Within r2SCAN meta-GGA, ZnAl₃GeN₅ (P2₁) is found to have a bulk elastic modulus of 202 GPa. Within r2SCAN meta-GGA, intermetallic HfPdZnAl (F4̄3m) is found to have a calculated Eg^SOC of 0.00 eV. Holes in SrCl2·6H2O (P321) was studied in HSE06 with spin–orbit coupling, where its maximum PF/τ at 300 K equals 13 ×10¹⁰ W/(m K² s), its maximum PF/τ at 600 K equals 21 ×10¹⁰ W/(m K² s) and its maximum PF/τ at 900 K equals 22 ×10¹⁰ W/(m K² s). Within r²SCAN+rVV10, Y₈PtGe₃Te₄ (R3̄m) is found to have a real part of the dielectric function at 633 nm of 7.0 and an imaginary part of the dielectric function at 633 nm of 10. the barium lanthanum fluoride Ba₂LaF₈ (Immm) was studied in r2SCAN meta-GGA, where its ρλ figure of merit along the worst transport axis equals 418 ×10⁻¹⁶ Ω m² and its degree of transport spin polarisation equals -100 %. Within r²SCAN, against HSE06's band edges, interstitial S in Al2Si2O7 (C2/c) is found to have a defect donor level below the conduction band edge of 4.55 eV, an acceptor level position above Ev of 4.38 eV and an energy separation between the deepest defect level and the nearest band edge of 2.81 eV. Within DFT (PBEsol), the magnesium cadmium zinc oxide Mg₂CdZn₄O₇ (R3m) is found to have a formation energy from the elements of -1.74 eV atom⁻¹. Within r2SCAN meta-GGA, the zirconium nickel antimonide Zr₂NiSb₂ (P6₃/mmc) is found to have an average atomic basin volume of zirconium from Bader analysis of 15.7 Å^3, an average atomic basin volume of nickel from Bader analysis of 14.9 Å^3 and an average atomic basin volume of antimony from Bader analysis of 28.7 Å^3. Within r2SCAN meta-GGA, scheelite-type yttrium orthovanadate is found to have an elastic tensor component C16 of 26.7 GPa. A W dopant on a Nb site (W_Nb) in L10 NbIr (x_W = 4.17%) was studied in OFR2, where its density of states within about 0.4 eV of the Fermi energy equals 0.803 states/eV per atom. Within r2SCAN meta-GGA, the dysprosium cobalt phosphide DyCo₃P₂ (Pmmn) is found to have a Fermi-level density of states of 0.43 per eV per atom. Within r2SCAN meta-GGA, Nb₆Co₇ mu phase is found to have a minimum Co–Co interatomic distance of 2.41 Å, a minimum Nb–Nb interatomic distance of 2.59 Å and a shortest Nb–Co distance of 2.68 Å.